DFT results

Q: What does r²SCAN give for tetragonal MnPd₂Au [P4/mmm]?
A: The log moment slope with log volume is 0.16 and the hydrostatic bulk modulus is 156 GPa.

Q: What does r²SCAN give for tetragonal SrCa₂Au₃ [P4/mmm]?
A: The bulk modulus is 51 GPa.

Q: What does r²SCAN+rVV10 give for Pb2CeF8 [C2/m]?
A: The hole mass (at 14° from c) is 2.5 m_e, the hole mass (along b) is 3.4 m_e and the hole mass (at 14° from the normal to the bc plane) is 4.6 m_e.

Q: What does HSE06+D3 give for trigonal Ga₃Se₂S [P3m1] (+0.75% (0001) biaxial strain) (remark: doubtful: the cell may not be fully relaxed)?
A: The lattice constant c is 23.86 Å, the density is 4.609 g/cm³ and the strain normal to the (0001) plane is -1.618 %.